Meep, on r2SCAN+rVV10 with the gap of G0W0@r2SCAN predicts that Sb<sub>3</sub>AsO<sub>6</sub> (P2<sub>1</sub>, no. 4) (gap: G0W0, wavelength: 193, period: 100, width: 30, height: 150) has a wire-grid PER at 193 nm of 37.3 dB and a TM transmittance of the wire-grid polarizer at 193 nm of 22 %.

Meep, on r2SCAN with the gap of G0W0@r2SCAN predicts that IrYH<sub>6</sub> (R-3m, no. 166) (gap: G0W0, wavelength: 193, period: 100, width: 30, height: 150) has a wire-grid PER at 193 nm of 33.3 dB and a TM transmittance of the wire-grid polarizer at 193 nm of 25 %.

Meep, on r2SCAN+rVV10 with the gap of HSE06 gives SbTeSe<sub>4</sub> (P-1, no. 2) a wire-grid PER at 193 nm of 20.5 dB and a TM transmittance of the wire-grid polarizer at 193 nm of 27 %.

Meep, on r2SCAN with the gap of HSE06 predicts that 3C-SiC has a wire-grid PER at 193 nm of 14.6 dB and a TM transmittance of the wire-grid polarizer at 193 nm of 5 %.